Task: estimate the r2SCAN result for Cs2Th(AsO4)2 (I4_1/amd).
Answer: valence-band separation Ev1 − Ev2 0.00 eV

Task: estimate the r2SCAN+rVV10 result for BaHfSeS2 (P4/mmm).
Answer: valence-band separation Ev1 − Ev2 0.01 eV